First-principles data

* TiMnAgS4 [Imma, no. 74]: GGA-PBEsol unit cell volume 511.1 Å³, number of formula units Z 4
* MoRh [P4/mmm]: r²SCAN unit cell volume (2 atoms) 29.09 Å³
* In2Ag2TeSe3 [C2, no. 5]: PET-OMAD-S+D3(BJ) (machine-learned potential) unit cell volume (16 atoms) 442.3 Å³
* Cu3GaN [Pm-3m]: AM05 unit cell volume 60.61 Å³, number of formula units Z 1, volume per atom 12.12 Å³
* SnMgN2 [P3m1, no. 156]: PBE+D3(BJ) unit cell volume 56.28 Å³, number of atoms in the cell 4, volume per atom 14.07 Å³
* ZnGaAl [F-43m]: SevenNet-0 (machine-learned potential) unit cell volume 217.6 Å³, number of formula units Z 4, volume per atom 18.13 Å³
* YZnNiPb2 [I-4m2]: r²SCAN unit cell volume 221.7 Å³, number of atoms in the cell 10
* Al2LaSi2 [P-3m1, no. 164]: r²SCAN unit cell volume 108.8 Å³, number of atoms in the cell 5
* Sn2PdLa [Cmcm, no. 63]: r²SCAN unit cell volume (Z = 4) 406.2 Å³
* Nb3Ti2 [I4/mmm, no. 139]: GGA-PBE unit cell volume (10 atoms) 177.5 Å³
* wurtzite BeTe [P63mc, no. 186]: GFN1-xTB (tight binding) unit cell volume (4 atoms) 85.67 Å³
* Er2Ir6B [Cm]: GGA-PBE unit cell volume (36 atoms) 585.0 Å³
* MgIn8 [I4/mmm]: HSE12s unit cell volume (18 atoms) 466.5 Å³
* Cs4IBr3 [Im-3m]: rev-vdW-DF2 unit cell volume 658.7 Å³, number of formula units Z 2
* LuAgSe2 [P3m1, no. 156]: r2SCAN+rVV10 unit cell volume 100.1 Å³, number of atoms in the cell 4, volume per atom 25.02 Å³
* In6ZrBa [P4/mmm, no. 123]: GGA-PBEsol unit cell volume 200.2 Å³, number of atoms in the cell 8
* Au4Pt4Zr [I4/mmm, no. 139]: PET-OMat-S (machine-learned potential) unit cell volume (18 atoms) 306.0 Å³
* BiNi2SbO8 [Imm2, no. 44]: r²SCAN unit cell volume (24 atoms) 265.5 Å³, volume per atom 11.06 Å³
* Fe8MnZn3O16 [P-4m2, no. 115]: r2SCAN+U unit cell volume (28 atoms) 303.8 Å³, volume per atom 10.85 Å³
* CdBe4SSe4 [Imm2, no. 44]: r²SCAN unit cell volume 371.9 Å³, number of atoms in the cell 20
* AgCoCuBi [P3m1]: GGA-PBEsol unit cell volume (4 atoms) 69.86 Å³
* TiNbAlC [P-3m1]: r²SCAN unit cell volume 113.8 Å³, number of atoms in the cell 8
* TlTe2 [P-3m1, no. 164]: GGA-PBEsol unit cell volume (Z = 1) 91.80 Å³
* CoPdHf3Si4 [Cm]: HSE unit cell volume 279.7 Å³, number of atoms in the cell 18